α-zinc diphosphide, arsenic atom occupying a phosphorus lattice site, Wyckoff site 8b, x = 0.18, y = 0.7, z = 0.44, growth conditions minimizing the defect formation energy | r²SCAN with HSE06 band edges | formation energy with Fermi level at valence band top (charge 0) 0.11 eV
CdZn3Se4 [P-43m], interstitial Se, in the growth that favours it most | r²SCAN with HSE06 band edges | formation energy with Fermi level at valence band top (charge +3) 2.45 eV | formation energy with Fermi level at valence band top (charge +2) 1.76 eV | formation energy with Fermi level at valence band top (charge +1) 1.57 eV | formation energy with Fermi level at valence band top (charge 0) 2.03 eV | formation energy with Fermi level at valence band top (charge -1) 4.60 eV
Ga2TeS2 [Cc], hydrogen interstitial, at the chemical potential limit most favorable to the defect | r²SCAN+rVV10 with HSE06 band edges | formation energy with Fermi level at valence band top (charge +1) -0.15 eV | formation energy with Fermi level at valence band top (charge -1) 2.95 eV
Tl2I3O9 [P-1], nitrogen atom occupying an oxygen lattice site, 2i site, fractional coordinates 0.47, 0.62, 0.81, in equilibrium with the competing phases the host would decompose into | r²SCAN with HSE06 band edges (remark: further charges may be stable) | formation energy with Fermi level at valence band top (charge +3) 1.53 eV | formation energy with Fermi level at valence band top (charge +2) 1.99 eV | formation energy with Fermi level at valence band top (charge +1) 3.71 eV | formation energy with Fermi level at valence band top (charge 0) 5.24 eV | formation energy with Fermi level at valence band top (charge -1) 6.87 eV
AuNa2Sb [Cmcm], tin atom occupying an antimony lattice site, at the chemical potential limit most favorable to the defect | r²SCAN+rVV10 with HSE06 band edges | formation energy with Fermi level at valence band top (charge +2) 1.41 eV | formation energy with Fermi level at valence band top (charge 0) 0.68 eV | formation energy with Fermi level at valence band top (charge -1) 1.10 eV
lead uranate (PbUO4) [Pbcm], fluorine atom occupying an oxygen lattice site, 8e (0.3, 0.09, 0.58), under optimal growth conditions for forming this defect | r²SCAN with HSE06 band edges | formation energy with Fermi level at valence band top (charge +1) -1.51 eV | formation energy with Fermi level at valence band top (charge 0) 0.12 eV
SnMg4Se6 [Cc], magnesium vacancy, 4a position (0.15, 0.38, 0.48), optimal growth conditions for forming this defect | r²SCAN+rVV10 with HSE06 band edges (remark: further charges may be stable) | formation energy with Fermi level at valence band top (charge +3) 0.38 eV | formation energy with Fermi level at valence band top (charge +2) 0.23 eV | formation energy with Fermi level at valence band top (charge +1) 0.87 eV | formation energy with Fermi level at valence band top (charge 0) 1.65 eV | formation energy with Fermi level at valence band top (charge -1) 2.42 eV | formation energy with Fermi level at valence band top (charge -2) 3.85 eV
β-lithium orthotantalate [C2/c], lithium vacancy, 8f site at (0.19, 0.12, 0.89), most favorable growth conditions for the defect | r²SCAN with HSE06 band edges | formation energy with Fermi level at valence band top (charge +1) 1.69 eV | formation energy with Fermi level at valence band top (charge 0) 2.04 eV | formation energy with Fermi level at valence band top (charge -1) 3.34 eV
PdZnLa2O6 [P21/c], zirconium atom occupying a lanthanum lattice site, reservoirs: phases into which the host would decompose | r²SCAN with HSE06 band edges (remark: further charges may be stable) | formation energy with Fermi level at valence band top (charge +1) 0.24 eV
La5O2NS4 [C2/m], Zr on La's site, site 4i at 0.08 0 0.59, in the growth that favours it most | r²SCAN with HSE06 band edges | formation energy with Fermi level at valence band top (charge +1) -0.94 eV
lithium orthothioborate (Li3BS3) [Pnma], sulfur vacancy, Wyckoff position 4c at (0.3, 0.25, 0.16), growth conditions giving the defect its lowest formation energy | r²SCAN with HSE06 band edges | formation energy with Fermi level at valence band top (charge +2) -0.47 eV | formation energy with Fermi level at valence band top (charge +1) 1.25 eV | formation energy with Fermi level at valence band top (charge 0) 3.12 eV | formation energy with Fermi level at valence band top (charge -1) 7.27 eV
InTm2Na3Se6 [C2/m], indium-on-thulium antisite, at the chemical potential limit most favorable to the defect | r²SCAN+rVV10 with HSE06 band edges | formation energy with Fermi level at valence band top (charge +2) 0.51 eV | formation energy with Fermi level at valence band top (charge 0) 0.02 eV